First-principles data

Calculations on orthorhombic ScRu₃B₄ (space group No. 63) with DFT (r2SCAN) yield a volume-normalised absorption cross-section of a small spherical particle in water over 400–700 nm of 8.1 μm²/μm³ and a volume-normalised absorption cross-section of a small spherical particle in water over 700–1350 nm of 2.1 μm²/μm³. With DFT (r2SCAN), we obtain for tetragonal HfZr₂TiO (space group No. 123) a volume-normalised absorption cross-section of a small spherical particle in water over 400–700 nm of 14 μm²/μm³ and a volume-normalised absorption cross-section of a small spherical particle in water over 700–1350 nm of 4.3 μm²/μm³. With DFT (r2SCAN), we obtain for hexagonal Nb₅Al₃B (space group No. 193) a volume-normalised absorption cross-section of a small spherical particle in water over 400–700 nm of 14 μm²/μm³ and a volume-normalised absorption cross-section of a small spherical particle in water over 700–1350 nm of 4.2 μm²/μm³. Calculations on monoclinic La₆ON₅ (space group No. 12) with DFT (r2SCAN) yield a volume-normalised absorption cross-section of a small spherical particle in water over 400–700 nm of 8.8 μm²/μm³ and a volume-normalised absorption cross-section of a small spherical particle in water over 700–1350 nm of 16 μm²/μm³. With DFT (r2SCAN), we obtain for tetragonal Ti₂MoRh (space group No. 123) a volume-normalised absorption cross-section of a small spherical particle in water over 400–700 nm of 10 μm²/μm³ and a volume-normalised absorption cross-section of a small spherical particle in water over 700–1350 nm of 3.7 μm²/μm³. Calculations on orthorhombic ScPtGe (space group No. 62) with DFT (r2SCAN) yield a volume-normalised absorption cross-section of a small spherical particle in water over 400–700 nm of 14 μm²/μm³ and a volume-normalised absorption cross-section of a small spherical particle in water over 700–1350 nm of 7.2 μm²/μm³. With DFT (r2SCAN), we obtain for hexagonal CaPt (space group No. 194) a volume-normalised absorption cross-section of a small spherical particle in water over 400–700 nm of 18 μm²/μm³ and a volume-normalised absorption cross-section of a small spherical particle in water over 700–1350 nm of 7.8 μm²/μm³. With DFT (r2SCAN), we obtain for orthorhombic SrZn₂Al (space group No. 62) a volume-normalised absorption cross-section of a small spherical particle in water over 400–700 nm of 15 μm²/μm³ and a volume-normalised absorption cross-section of a small spherical particle in water over 700–1350 nm of 6.4 μm²/μm³. Calculations on cubic TiIr₂Zn (space group No. 225) with DFT (r2SCAN) yield a volume-normalised absorption cross-section of a small spherical particle in water over 400–700 nm of 8.2 μm²/μm³ and a volume-normalised absorption cross-section of a small spherical particle in water over 700–1350 nm of 2.3 μm²/μm³. With DFT (r2SCAN), we obtain for tetragonal Mg₄AuGa (space group No. 123) a volume-normalised absorption cross-section of a small spherical particle in water over 400–700 nm of 22 μm²/μm³ and a volume-normalised absorption cross-section of a small spherical particle in water over 700–1350 nm of 3.1 μm²/μm³. With DFT (r2SCAN), we obtain for tetragonal YPd₅P (space group No. 123) a volume-normalised absorption cross-section of a small spherical particle in water over 400–700 nm of 16 μm²/μm³ and a volume-normalised absorption cross-section of a small spherical particle in water over 700–1350 nm of 3.2 μm²/μm³. With DFT (r2SCAN), we obtain for NbCuSn (space group Pnma) a volume-normalised absorption cross-section of a small spherical particle in water over 400–700 nm of 13 μm²/μm³ and a volume-normalised absorption cross-section of a small spherical particle in water over 700–1350 nm of 4.7 μm²/μm³. Calculations on tetragonal Sr₄Ag₂O (space group No. 139) with DFT (r2SCAN) yield a volume-normalised absorption cross-section of a small spherical particle in water over 400–700 nm of 45 μm²/μm³ and a volume-normalised absorption cross-section of a small spherical particle in water over 700–1350 nm of 8.6 μm²/μm³. Calculations on monoclinic Zr₂IrCu (space group No. 11) with DFT (r2SCAN) yield a volume-normalised absorption cross-section of a small spherical particle in water over 400–700 nm of 14 μm²/μm³ and a volume-normalised absorption cross-section of a small spherical particle in water over 700–1350 nm of 5.1 μm²/μm³. With DFT (r2SCAN), we obtain for tetragonal Rh₅CuAl₄ (space group No. 123) a volume-normalised absorption cross-section of a small spherical particle in water over 400–700 nm of 17 μm²/μm³ and a volume-normalised absorption cross-section of a small spherical particle in water over 700–1350 nm of 5.4 μm²/μm³. With DFT (r2SCAN), we obtain for tetragonal LaZn₂Si₂ (space group No. 123) a volume-normalised absorption cross-section of a small spherical particle in water over 400–700 nm of 12 μm²/μm³ and a volume-normalised absorption cross-section of a small spherical particle in water over 700–1350 nm of 4.7 μm²/μm³.